Simulation summary

According to r2SCANh, rubidium tetrachloroaurate [No. 15] has a volume of the conventional unit cell (Z = 4) of 715.9 Å³ and a volume per atom of 29.83 Å³. According to DFT-r2SCAN, Y2AuGa3 [No. 156] has a volume of the conventional unit cell (Z = 1) of 124.4 Å³. According to DFT-PBEsol, Li2LaSbTe3S [No. 6] has a volume of the conventional unit cell (8 atoms) of 216.8 Å³. At the r2SCAN+rVV10 level, MgAl2Se4 [R-3m] shows a volume of the conventional unit cell (hexagonal axes) of 503.2 Å³ and a number of formula units Z of 3. At the DFT-r2SCAN level, HfAu5Zn4 [No. 123] shows a volume of the conventional unit cell of 163.3 Å³ and a number of atoms in the cell of 10. According to SCAN+rVV10, Y4S3O4 [No. 38] has a volume of the conventional unit cell (Z = 2) of 367.6 Å³. At the HSE06+D3 level, xenon [No. 229] shows a volume of the conventional unit cell (2 atoms) of 145.1 Å³ and a volume per atom of 72.53 Å³. At the r2SCAN+U level, SrCu3Mn4O12 [No. 204] shows a volume of the conventional unit cell (Z = 2) of 381.2 Å³ and a volume per atom of 9.530 Å³. According to DFT-PBEsol, NiCu4 [I4/m] has a volume of the conventional unit cell (10 atoms) of 110.8 Å³. According to GFN1-xTB (tight binding), GaAl2As3 [No. 156] has a volume of the conventional unit cell (Z = 1) of 134.6 Å³. According to DFT-r2SCAN, Ag2Zn [No. 139] has a volume of the conventional unit cell of 96.84 Å³ and a number of formula units Z of 2. At the DFT-r2SCAN level, yttrium dialuminide [No. 191] shows a volume of the conventional unit cell (Z = 1) of 63.19 Å³. At the r2SCAN+rVV10 level, holmium oxychloride [No. 166] shows a volume of the conventional unit cell (hexagonal axes) of 337.1 Å³, a number of atoms in the cell of 18 and a volume per atom of 18.73 Å³. At the DFT-PBEsol level, Y4Zn3Ga [No. 166] shows a volume of the conventional unit cell (hexagonal axes, 24 atoms) of 525.5 Å³. At the DFT-r2SCAN level, LiPd2Zn [No. 225] shows a volume of the conventional unit cell (Z = 4) of 214.2 Å³. At the DFT-r2SCAN level, NbNi2Sn [Fm-3m] shows a volume of the conventional unit cell (Z = 4) of 232.5 Å³ and a volume per atom of 14.53 Å³.